Crystal; Symmetry; Method; Result
Al2LiN4P; I-42m; r2SCAN shifted to the HSE06 gap; "refractive index at long wavelengths 1.98; electronic permittivity 3.93; refractive index at 589 nm 2.01; birefringence at long wavelengths 0.038; birefringence at 589 nm 0.043; Abbe number 45"
RbCuHfTe2S; Cmcm; r2SCAN+rVV10; formation energy -1.1 eV/atom